DFT results

Task: estimate the r2SCAN with HSE06 band edges result for a nitrogen-on-oxygen substitution in Ba3(AsO4)2 (R-3m) (site multiplicity 18, Wyckoff letter h, frac. coords 0.16 0.84 0.57).
Answer: ZPL (e⁻ capture at q = 0) 3.46 eV, average phonon energy ⟨ħω⟩ for electron trapping at a defect of charge 0 54 meV and free-to-bound emission peak (radiative electron capture, initial q = 0) 2.36 eV